DFT results

Calculations on Ba2Zn2Sn [C2/c] with DFT (PBEsol) yield a cell volume V (20 atoms) of 581.0 Å³ and a volume per atom of 29.05 Å³.
With r2SCAN+U, we obtain for rhombohedral Cr5O12 [R-3] a cell volume V (hexagonal axes) of 1491 Å³, a number of atoms in the cell of 102 and a volume per atom of 14.62 Å³.